Simulation summary

Compound  Symmetry  Case  Theory  Remark  Result
Ca3PdBi3  C2/m  -  r2SCAN+rVV10  -  N(EF) with SOC 0.38 per eV per atom
hexagonal V3MoCo3Al  P-6m2, No. 187  -  r2SCAN meta-GGA  -  calculated Eg 0.00 eV
tetragonal Ti3Ir2Pd  P4/mmm, No. 123  -  r2SCAN meta-GGA  -  compression modulus 206 GPa
Li2MgIr  P-43m  Ca substituting for Mg (next to 4 Ir, 4 Li and 6 Mg), 1 in 8  r2SCAN-L  doubtful: it includes the strain energy of another functional's geometry  ΔE_sub 0.49 eV
orthorhombic silver metagermanate  P212121, No. 19  vanadium substituting for germanium  DD-RSH-CAM  -  charge-state transition level (+/0) referenced to the VBM 2.02 eV; charge-state transition level (+/0) under the CBM 0.09 eV
orthorhombic Pb2MgSSe2  Imm2, No. 44  -  DFT (PBEsol)  -  electron effective mass 0.20 m_0
monoclinic PtAl3  P21/m, No. 11  -  DFT-LDA  -  density of states within about 0.2 eV of the Fermi energy 0.302 states/eV per atom
trigonal Rb3Li2HgF8  P-3m1, No. 164  -  r2SCAN meta-GGA  -  average volume of rubidium atoms by Bader partitioning 26.0 Å^3; average volume of lithium atoms by Bader partitioning 2.9 Å^3; average volume of mercury atoms by Bader partitioning 15.6 Å^3; average volume of fluorine atoms by Bader partitioning 17.3 Å^3
Ti4P3S  P63/mmc  -  r2SCAN meta-GGA  -  rigidity modulus 89 GPa; elastic modulus 219 GPa
monoclinic Cu2ZnSiTe2S2  C2, No. 5  N(Te)  DD-RSH-CAM  -  charge-state transition level (0/-) referenced to the VBM 0.08 eV; charge-state transition level (0/-) under the CBM 2.04 eV
In2SiS3  P-1  -  r2SCAN+SOC  -  valence-band spin splitting 0.00 meV; valence-band spin-splitting coefficient α 0.00 eV Å; conduction-band spin splitting 0.00 meV; k-linear conduction-band spin-splitting coefficient 0.00 eV Å
monoclinic Sc2Ti4Ga3N3  C2/c, No. 15  -  r2SCAN meta-GGA  -  principal EFG component Vzz at the Sc site 2.01 ×10²¹ V/m²; quadrupole asymmetry parameter for scandium 0.17; magnitude of e²qQ/h at the Sc site 10.7 MHz; highest Sc NQR frequency 2.28 MHz
greenockite (cadmium sulfide)  -  Li(Cd)  HSE06 hybrid DFT  -  charge-state transition level (+/-) referenced to the VBM 0.40 eV; charge-state transition level (+/-) under the CBM 1.83 eV
tetragonal Sc3Pd2Ni  P4/mmm, No. 123  -2% uniaxial strain along [110]  DFT-LDA  -  density of states within about 0.2 eV of the Fermi energy 0.638 states/eV per atom; uniaxial stress (+ tensile, − compressive) -2.555 GPa
rhombohedral PaTaMn2H6  R-3m, No. 166  -  r2SCAN meta-GGA  -  Fermi-level spin polarization 100 %
triclinic ordered NbWSe3.5Te0.5  P1, No. 1  -  rVV10  -  density of states within about 0.4 eV of the Fermi energy 0.533 states/eV per atom
antifluorite Rb2Te  Fm-3m  -  the RPA on the bulk modulus (on r2SCAN's orbitals)  -  B_RPA 14 GPa
tetragonal Y2NiPt4Ga3  P-4m2, No. 115  -  r2SCAN meta-GGA  -  perceptual lightness L* 80; CIELAB a* -1; CIELAB yellow-blue coordinate b* 8; C* (CIELAB color) 8
monoclinic Bi3SbSeTe5  Pm, No. 6  +0.5% biaxial strain in the (001) plane  rev-vdW-DF2  -  cell volume per atom 33.5 Å³/atom
monoclinic TiNb3Mo  Cm, No. 8  -  r2SCAN meta-GGA  -  elastic modulus c46 -21.9 GPa
SrB2S4  P21/c  at 600 K  r2SCAN meta-GGA  -  median phonon group velocity (heat-carrying modes, κ_max direction) 1.9 km s⁻¹; median lifetime of the phonons responsible for heat conduction along the easiest heat-flow direction 3.0 ps
SrPtRuO6  P312  at 600 K  r2SCAN meta-GGA  -  frequency below which phonons contribute 50% of κL in 100 nm grains 67 1/cm; frequency below which phonons contribute 90% of κL in 100 nm grains 161 1/cm
trigonal RbBaYCl6  P-31c, No. 163  -  r2SCAN+rVV10  -  barycentre of the filled part of the Cl 3p band referenced to the valence band edge Ev -0.93 eV
trigonal zirconium tungstate  P-3m1, No. 164  -  HSE06+BSE  -  Eb (lowest direct exciton) 1.156 eV; first bright exciton energy EX 4.080 eV; n at 589 nm including e–h interaction 2.028